Calculated properties

We ran PET-MAD on monoclinic Rb₃Y₁₈Sn₄Se₁₇ (C2/m) (temperature: 1200) and found that its thermal expansion anisotropy (α_max − α_min along the cell axes) from 300 K to 1200 K in MD with a universal potential is 2.4 ppm/K.